When Lu2Cu2In [P4/mbm] is calculated with r2SCAN, the ρλ figure of merit along the worst transport axis is 17.6 ×10⁻¹⁶ Ω m². We ran r2SCAN+rVV10 on Cs2Sn2Se2S [C2/m] and found that its avg. Bader vol. (Cs) is 37.1 Å3, its avg. Bader vol. (Sn) is 27.0 Å3, its avg. Bader vol. (Se) is 39.6 Å3 and its avg. Bader vol. (S) is 32.6 Å3. When ZrW4Mo5 [P4/mmm] is calculated with r2SCAN, the ħω_p (intraband, unscreened) is 5.36 eV, the minimum principal-axis bare plasma energy ħω_p,min is 4.33 eV, the lowest plasmon energy is 15.21 eV, the plasmonic figure of merit −ε′/ε″ at 633 nm is 0.20, the opaque-surface solar absorptance α_sol is 35 % and the T_lum (film thickness 10 nm) is 18 %. When Ca2Ag2F7 [C2/m] is calculated with r2SCAN, the Ag local moment is 0.31 μ_B. We ran GFN1-xTB (tight binding) on TiIr7 [Fm-3m] and found that its polycrystalline longitudinal sound velocity is 4.322 km s⁻¹, its polycrystalline shear wave velocity is 2.561 km s⁻¹ and its Θ_D (elastic) is 342.8 K. When La2IrS5 [Pbam] is calculated with r2SCAN, the shear modulus μ is 38.1 GPa, the Young's modulus is 98.9 GPa, the Poisson ratio is 0.30, the D_calc is 6.11 g/cm³, the bulk modulus under hydrostatic loading is 78.7 GPa and the universal elastic anisotropy index is 0.76. We ran HSE06 on Li2InBS4 [Pc] and found that its calculated smallest valence-to-conduction band separation at the same k-point is 4.01 eV, its calculated band gap including spin-orbit coupling is 4.00 eV, its D_calc is 2.96 g/cm³ and its decomposition energy (negative if stable) is 25 meV atom⁻¹. We ran r2SCAN on BeHgSn2As4 [I-42m] and found that its volume per atom is 25.0 Å^3/atom. When TlZnInS3 [P21/m] is calculated with r2SCAN+rVV10 shifted to the HSE06 gap, the calculated absorption onset relative to the band gap is 0.49 eV, the E_onset (direct absorption, α = 10/μm) is 3.14 eV, the α at 589 nm (direct transitions only) is 0.00 per μm and the limiting efficiency of a 0.5-micrometre-thick solar cell based on the direct absorption spectrum is 7.7 %. We ran r2SCAN+rVV10 with HSE06 band edges on an Au(110) contact to RbSmS2(10-14) (remark: this method failed a lab check: a barrier's change between two metals on one substrate; 4f levels left out) and found that its electron injection barrier is 1.03 eV and its hole injection barrier is 2.06 eV. We ran HSE06 on the (100) surface of Na2MgCl4 [Pbam] (ending in Cl over Cl and Na, from the bulk band edges) and found that its VBM depth below vacuum is 8.39 eV. When Cs3NbF6 [P-1] is calculated with r2SCAN, the volume per atom is 22.4 Å^3/atom. We ran HSE06 on interstitial Cd (Cd_i) in ordered Hg0.5Cd0.5Te [Pmn21] (remark: further charges may be stable) and found that its (+2/+1) CTL above the VBM is 0.56 eV and its (+2/+1) CTL below the CBM is 0.16 eV. We ran r2SCAN+rVV10 on Fm-3m LaSe(100) on Pnma GeS(100) and found that its minimum distance across the interface d_min is 2.88 angstrom and its interface dipole (ID) is -1.40 eV. When hole carriers in ThRu4P12 [Im-3] is calculated with r2SCAN with spin–orbit coupling (remark: The undoped crystal's own electrons and holes change the coefficient by 10 μV/K or more up to 10¹⁸ per cm³ at 300 K, up to 10¹⁹ at 600 K and up to 10²⁰ at 900 K, and the second set's often at heavier doping and lower temperature too. Those values hang on the gap, and on giving electrons and holes the same relaxation time. r2SCAN usually makes a gap too narrow. HSE06 gives these bands a gap of 0.37 eV), the maximum PF/τ at 900 K with a Seebeck coefficient of at least 100 μV/K in magnitude is 8.2 ×10¹⁰ W/(m K² s). We ran r2SCAN on ThHg2Cd [Fm-3m] and found that its L* is 79, its CIELAB a* is 1, its CIE 1976 b* coordinate is 4 and its CIELAB chroma C* is 4. We ran r2SCAN on RhZn3 [P63/mmc] and found that its ħω_p is 6.22 eV, its rms electron group velocity at E_F is 7.39 ×10⁵ m/s, its product of resistivity and mean free path is 9.86 ×10⁻¹⁶ Ω m², its minimum plasma frequency is 5.62 eV, its maximum plasma energy ħω_p is 7.28 eV and its resistivity–mean free path product along the best axis is 7.60 ×10⁻¹⁶ Ω m². When ScPdAg2 [Pmmn] is calculated with r2SCAN, the bulk modulus B is 116 GPa. When ZrNb2Co9 [R-3m] is calculated with r2SCAN, the ħω_p is 2.61 eV, the rms electron group velocity at E_F is 1.75 ×10⁵ m/s, the product of resistivity and mean free path is 14.5 ×10⁻¹⁶ Ω m², the minimum plasma frequency is 2.41 eV, the maximum plasma energy ħω_p is 2.71 eV and the resistivity–mean free path product along the best axis is 13.6 ×10⁻¹⁶ Ω m². When Fe2NbSn [Fm-3m] is calculated with r2SCAN, the volume per atom is 14.9 Å^3/atom. When hole carriers in ScSbO4 [Cmmm] is calculated with HSE06 with spin–orbit coupling, the maximum PF/τ at room temperature is 5.2 ×10¹⁰ W/(m K² s), the maximum PF/τ at 600 K is 14 ×10¹⁰ W/(m K² s) and the maximum PF/τ at 900 K is 26 ×10¹⁰ W/(m K² s). We ran r2SCAN on monazite-type SrSeO4 and found that its vibrational Helmholtz free energy at 50 K is 69 meV atom⁻¹, its vibrational Helmholtz free energy at 100 K is 66 meV atom⁻¹, its vibrational Helmholtz free energy at 200 K is 54 meV atom⁻¹, its vibrational Helmholtz free energy at 298 K is 34 meV atom⁻¹, its vibrational Helmholtz free energy at 600 K is -63 meV atom⁻¹ and its vibrational Helmholtz free energy at 1000 K is -246 meV atom⁻¹. We ran r2SCAN with spin–orbit coupling on holes in SnW2O8 [P2/c] (remark: The holes are so heavy that they may hop rather than move in bands, which the calculation assumes) and found that its Seebeck coefficient at 900 K and a carrier concentration of 1e+18 cm⁻³ is 875 μV K⁻¹, its Seebeck coefficient at 900 K and a carrier concentration of 1e+19 cm⁻³ is 676 μV K⁻¹, its Seebeck coefficient at 900 K and a carrier concentration of 1e+20 cm⁻³ is 478 μV K⁻¹ and its Seebeck coefficient at 900 K and a carrier concentration of 1e+21 cm⁻³ is 279 μV K⁻¹. When the (100) facet of MgZn2S3 [Cmc21] (17.4 Å film) is calculated with HSE06, the surface electron affinity (EA) is 3.22 eV.